- La₅Au₂ (C2/c, no. 15): DFT (r2SCAN) phonon-limited electrical resistivity at 300 K in the lowest-resistivity direction 236.15 μΩ cm